Simulation summary

According to r2SCAN meta-GGA, the V₂LiNaO₆ (001) surface [C2/c, No. 15] has a specific surface energy of 0.46 J/m².